Simulation summary

r2SCAN gives amorphous zirconium silicon barium oxide (Si/(Zr+Si+Ba) = 0.23, Ba/(Zr+Si+Ba) = 0.14) (remark: a learned potential made the glass) a static dielectric constant ε0 of 15.513.

r2SCAN gives intermetallic LaPtCuGa2 in P4/nmm a density of electronic states at εF of 0.54 per eV per atom.

r2SCAN with HSE06's shift gives amorphous Si88Mg12 oxynitride with 6% N (remark: a learned potential made the glass) a calculated optical band gap (Tauc) of 6.096 eV and a n(633 nm) of 1.537.

r2SCAN shifted to the HSE06 gap + spin-orbit coupling predicts that cesium lead bromide (Cs3Pb2Br7) in I4/mmm has a refractive index perpendicular to the c axis at 589 nm of 2.23 and a nc(589 nm) of 2.12.

r2SCAN predicts that platinum boride (Pt2B) in P6_3/mmc has an average volume per atom of 12.8 Å³ per atom.

r2SCAN gives Ru4Al3B2 in P4/mmm a slope of ω(P) for the highest-energy phonon of 2.6 cm-1/GPa, a −d ln ω_max/d ln V of 0.96 and a B0 of 240 GPa.

r2SCAN predicts that HgScC2O6 in P-1 has an elastic stiffness constant C11 of 194 GPa, an elastic stiffness constant C12 of 65.8 GPa, an elastic stiffness constant C13 of 66.3 GPa, an elastic stiffness constant C22 of 206 GPa, an elastic stiffness constant C23 of 36.1 GPa and an elastic stiffness constant C33 of 83.6 GPa.

r2SCAN predicts that intermetallic Sr2Zn3InSn4 in P-4m2 has an average interband dielectric loss factor ε″ over the 800–2500 nm band of 15.

r2SCAN predicts that Nd2O5C in Cmcm has a modulus of elasticity in shear of 51 GPa and a tensile modulus of 135 GPa.

r2SCAN gives the (211) surface of cerium ruthenium phosphide (CeRu4P12) in Im-3 (top layer half a plane of P, then P and CeRu2) a workfunction of 4.18 eV.

r2SCAN gives lutetium iridium oxide (Lu6IrO12) in R-3 an electric field gradient Vzz at Lu of -30.5 ×10²¹ V/m², an EFG asymmetry parameter η at the Lu site of 0.30, an absolute value of the nuclear quadrupole coupling constant of lutetium of 2571 MHz and a highest Lu NQR frequency of 546 MHz.

r2SCAN gives strontium gallium oxide (Sr2Ga2O5) in C2/m a frequency of the lowest Γ-point optical mode (negative values denote imaginary frequencies) of 108.3 cm-1, a directionally averaged lattice thermal conductivity κL at 300 K of 4.166 W/(m·K) and a κl,avg (300 K, no isotope scattering) of 4.173 W/(m·K).